Simulation summary

crystal	symmetry	system	functional	remark	net spin moment [μB per atom]
CeVO4	C2/c	on the lattice of CeNbO4	DFT (PBEsol)	-	0.17
epsilon-InNi	-	-	DFT (r2SCAN)	-	0.00
MnNaAsO4	I-4	magnetic ordering: UUD	DFT (PBEsol)	-	0.24
RuCs3F6	C2/m	-	DFT (r2SCAN)	-	0.10
CrRu	P63/mmc	-	DFT (r2SCAN)	-	0.00
CoIr3	I4/mmm	under uniaxial strain of +2% in the [001] direction	WC	-	0.27
PtPd3	Cmmm	-	DFT (r2SCAN)	-	0.40
TaZr2Co2N5	P-3m1	-	DFT (r2SCAN)	the magnetic order is undecided	0.40
Co6La12Ge	Im-3	-	DFT (r2SCAN)	the magnetic order is undecided	0.03
Fe3Co2P6TeO24	P1	-	r2SCAN+U	-	0.06
CdScTe	P4/nmm	-	r2SCAN+rVV10	-	0.00
AuNiRb2Br6	I4/mmm	-	r2SCAN+U+rVV10	-	0.00
IrRuO3	P21/c	-	DFT (r2SCAN)	-	0.00
PtCoIr2	P4mm	moments aligned ↑↑↓↓	DFT (r2SCAN)	-	0.00
titanium(IV) oxide	P321	-	DFT (r2SCAN)	-	0.00
NpBaK2O5	Immm	-	DFT (r2SCAN)	-	0.00
Zn2LiBS4	Pnma	-	hybrid DFT (HSE06)	-	0.00
Nb4ScB6P2	P-6m2	-	DFT (r2SCAN)	-	0.00
MnMoZr	Imma	-	DFT (r2SCAN)	-	0.00
Ba2ZnUTe5	Cmc21	-	r2SCAN+rVV10	-	0.00
zinc hexafluorostannate	R-3	-	DFT (r2SCAN)	-	0.00
VSbO5	Pnma	-	r2SCAN+U	-	0.00
Pa4Y3CeC8	R-3m	-	hybrid DFT (HSE06)	-	0.00
SrRuFeO6	P312	(11-20) surface, 10.1 Å film	WC	doubtful	0.25